First-principles data

r2SCAN predicts that monoclinic YLu3O8 in Cm has an average bond length from Y to its 7 closest atoms of 2.311 Å and an average bond length from Lu to its 7 closest atoms of 2.282 Å.